DFT results

stannite Ag2ZnSnS4, (001) in-plane biaxial strain of +1.5%
functional: GW (G₀W₀@r2SCAN)
calculated band gap: 1.29 eV

TlHBr (Immm)
functional: HSE06
calculated band gap: 3.16 eV

AsAt3 (R-3)
functional: r2SCAN+rVV10
calculated band gap: 1.71 eV

CdSe (R3m), using the CdS cell parameters
functional: SCAN+rVV10
calculated band gap: 1.26 eV
experiment: unstrained CdSe (α, P63mc): band gap = 1.74 eV (298 K)

ordered In0.75Al0.25Sb0.25P0.5As0.25 (Ima2)
functional: HSE06
calculated band gap: 0.75 eV

C12H8Br2N2O2 (P2_1/c)
functional: HSE06
calculated band gap: 3.00 eV

V3Ag (Cmmm)
functional: r2SCAN
calculated band gap: 0.00 eV

Mg2NiO3 (Immm), -1% uniaxial deformation along [100]
functional: HSE06
calculated band gap: 5.26 eV

delafossite AgGaO2 (R-3m), +2% [11-20] uniaxial strain, lateral dimensions fixed
functional: GW (G₀W₀@HSE06)
calculated band gap: 2.36 eV
experiment: unstrained AgGaO2 (α, delafossite, R-3m): band gap = 2.38 eV

W4Ni2C (Fd-3m)
functional: r2SCAN
calculated band gap: 0.00 eV

Ba4Mn4CrO3(PO4)(P2O7)3 (P1)
functional: r2SCAN+U
calculated band gap: 0.99 eV

LaPtAlO6 (P312)
functional: HSE06
calculated band gap: 0.44 eV

CuHPO3·2H2O (P2_12_12_1)
functional: HSE06
calculated band gap: 4.39 eV

Cs2NbF6 (C2/m)
functional: HSE06
calculated band gap: 2.31 eV

Cu2Mn3TiS8 (R-3m)
functional: r2SCAN
calculated band gap: 0.00 eV

CdUMoO6 (P4_2nm)
functional: HSE06
calculated band gap: 1.56 eV